DFT results

formula, symmetry, theory, remark, result
Cu2MnTiS2Se2, Fmm2, r2SCAN+rVV10, not the ground state, unit cell volume (32 atoms) 656.4 Å³; volume per atom 20.51 Å³
orthorhombic ordered Ga0.2Al0.8As, Imm2, GFN1-xTB (tight binding), -, unit cell volume 442.7 Å³; number of atoms in the cell 20
hexagonal In2Tl, P6/mmm, PBE, -, conventional cell volume 87.24 Å³; number of formula units Z 1
rhombohedral ordered Ga0.5Al0.5P, R3m, PET-OMAD-S (machine-learned potential), -, volume of the conventional unit cell (hexagonal axes) 243.5 Å³; number of atoms in the cell 12; volume per atom 20.29 Å³
tetragonal ordered Cs0.5K0.5GaS2, I422, r2SCAN-L, -, unit cell volume (16 atoms) 410.0 Å³
rhombohedral YNaSSe, R3m, SevenNet-0 (machine-learned potential), -, "unit cell volume (hexagonal axes, 12 atoms) 294.4 Å³"
Na2LiPb, P4/nmm, r2SCAN, -, unit cell volume (8 atoms) 199.8 Å³
Cs8AgAuBr6, Immm, HSE06, -, unit cell volume 1631 Å³; number of formula units Z 2; volume per atom 50.97 Å³
chalcopyrite AgInS2, I-42d, r2SCAN+rVV10, -, conventional cell volume (16 atoms) 387.8 Å³; volume per atom 24.24 Å³
CrZn3As2Cl2, Cmm2, PBEsol, -, conventional cell volume 313.9 Å³; number of formula units Z 2
hexagonal Al2Pt3Y, P63/mmc, r2SCAN, -, unit cell volume (Z = 2) 205.1 Å³
orthorhombic LaNdTe6, Amm2, PBE+D3(BJ), -, conventional cell volume (16 atoms) 489.5 Å³; volume per atom 30.59 Å³